r²SCAN gives Al3O3N (space group R-3m) a total magnetic moment of 0.00 μB per formula unit. DFT-LDA gives trigonal Cr2PdTe6 (space group P-31m, trigonal) (remark: other calculations of this phase find no net moment) a total spin moment of 5.00 μB per formula unit. GGA-PBEsol gives rhombohedral TiInF6 (space group R-3, rhombohedral) (remark: another spin order may be lower) a total moment μ_tot of 1.00 μB per formula unit. GGA-PBEsol predicts that Co2CuAl (space group P4/mmm) (remark: another spin order may be lower) has a total magnetic moment per formula unit of 1.92 μB. AM05 predicts that orthorhombic GdScS3 (space group Pnma, orthorhombic) (remark: in its own antiferromagnetic order) has a net moment per formula unit of 0.00 μB. r²SCAN predicts that monoclinic NaSbSe2 (space group C2/c, monoclinic) has a net magnetic moment of 0.00 μB per formula unit. r2SCAN+U predicts that rhombohedral BaMn2(PO4)2 (space group R-3, rhombohedral) has a net magnetisation per formula unit of 0.00 μ_B. r²SCAN predicts that Ba2BiIrO6 (space group Fm-3m) has a magnetic moment per formula unit of 2.0 μB. r2SCANh predicts that sulvanite copper niobium selenide has a total magnetic moment of 0.00 μB per formula unit. GGA-PBEsol gives orthorhombic Sr2RuRh4B4 (space group Fmmm, orthorhombic) a net magnetisation per formula unit of 0.00 μ_B. r2SCAN+rVV10 gives tetragonal lithium gallium telluride (LiGaTe2) (space group P4_12_12, tetragonal) a total spin moment of 0.00 μB/formula unit. r²SCAN predicts that trigonal Hf8Ti24CuC20S16 (space group P3m1, trigonal) has a total spin moment of 0.00 μB per formula unit. GGA-PBE predicts that monoclinic NaScGe2O6 (space group C2/c, monoclinic) has a total spin moment of 0.00 μB/formula unit. vdW-DF-cx predicts that monoclinic CaSeBr (space group P2_1/c, monoclinic) has a total moment μ_tot of 0.00 μB per formula unit. r²SCAN predicts that tetragonal Pb2EuAtF5 (space group P4/nmm, tetragonal) has a magnetic moment of 6.99 μB/formula unit. r2SCANh gives tetragonal MgHgZn2S4 (space group I-42m, tetragonal) a net moment of 0.00 μB/formula unit.